crystal; space group; functional; remark; DD-r2SCANH minimum direct gap minus fundamental gap [eV]
NdZnAsO; P4/nmm, no. 129; DD-r2SCANH; 4f levels left out; 0.00
defect chalcopyrite CdIn2Te4; I-4, no. 82; DD-r2SCANH with spin-orbit coupling; -; 0.00